Calculated properties

- anti-Ruddlesden–Popper Ba<sub>4</sub>As<sub>2</sub>O (space group I4/mmm, No. 139), negative charge carriers (e⁻): HSE06 with spin–orbit coupling thermopower at room temperature for a doping level of 1e+18 cm⁻³ -347 uV/K, thermopower at room temperature for a doping level of 1e+19 cm⁻³ -163 uV/K, thermopower at room temperature for a doping level of 1e+20 cm⁻³ -47 uV/K